Computed values

| Formula | Symmetry | Functional | E above hull [meV atom⁻¹] | Energy of cohesion [eV atom⁻¹] | Density of states at the Fermi level [per eV per atom] | Bare Sommerfeld coefficient [mJ/(mol K²)] | Calculated density [g/cm3] | E_form (SOC) [eV atom⁻¹] |
|---|---|---|---|---|---|---|---|---|
| Mg₂IrSi₂ | P4/mbm, No. 127 | r²SCAN | 9 | 4.48 | 0.13 | 1.60 | 6.14 | -0.499 |